DFT results

YScAg2 (P4/mmm) was studied in PET-MAD-S 1.6 (machine-learned potential) (remark: without LO-TO splitting), where its highest zone-center phonon equals 188 cm⁻¹.

SnHfSe4 (C2/m) was studied in r2SCAN+rVV10 (remark: without LO-TO splitting), where its highest zone-center phonon equals 236 cm⁻¹.

Within DFT-r2SCAN, Sr3Ga3Ge2SbO14 (P321) (remark: without LO-TO splitting) is found to have a highest zone-center phonon of 834 cm⁻¹.

Within DFT-HSE06, Al3Ni2 (I4/mmm) (remark: without LO-TO splitting) is found to have a highest zone-center phonon of 387 cm⁻¹.

Sr2AlNbO6 (I4/m) (+2.4% uniaxial strain along [110]) was studied in DFT-PBEsol (remark: without LO-TO splitting), where its highest zone-center phonon equals 831 cm⁻¹.

Within DFT-PBEsol, TiRb2Cl4Br2 (I4/m) (in the Rb2ZrCl4Br2 lattice) (remark: without LO-TO splitting) is found to have a highest zone-center phonon of 331 cm⁻¹.

CoFe7N2 (I4/mmm) was studied in DFT-PBEsol (remark: without LO-TO splitting), where its highest zone-center phonon equals 722 cm⁻¹.

Within DFT (LDA), PdTe2 (P-3m1) (remark: without LO-TO splitting) is found to have a highest zone-center phonon of 189 cm⁻¹.

AlNiMnW (F-43m) (applied [001]–[110] shear of +4.5%) was studied in PET-OMat-S (machine-learned potential) (remark: without LO-TO splitting), where its highest zone-center phonon equals 345 cm⁻¹.

Sr2YNbO6 (P21/c) was studied in DFT-r2SCAN (remark: without LO-TO splitting), where its highest zone-center phonon equals 780 cm⁻¹.

Within r2SCAN+U, VSr3Si2O8 (P-3m1) (remark: has imaginary modes; without LO-TO splitting) is found to have a highest zone-center phonon of 1037 cm⁻¹.

Within DFT-HSE06, Nb3TaLi4O12 (R3) (remark: without LO-TO splitting) is found to have a highest zone-center phonon of 920 cm⁻¹.

FeNF2 (C2/m) was studied in r2SCAN+U+rVV10 (remark: without LO-TO splitting), where its highest zone-center phonon equals 2407 cm⁻¹.

Sc2SbBi (P63/mmc) ((0001) plane strained biaxially by +1.5%) was studied in SevenNet-l3i5 (machine-learned potential) (remark: without LO-TO splitting), where its highest zone-center phonon equals 201 cm⁻¹.

Within DFT-PBEsol, sodium dititanate (C2/m) (remark: without LO-TO splitting) is found to have a highest zone-center phonon of 899 cm⁻¹.

Within DFT-r2SCAN, AlKSeTe (I212121) (+3.6% [010] uniaxial strain, lateral dimensions fixed) (remark: without LO-TO splitting) is found to have a highest zone-center phonon of 370 cm⁻¹.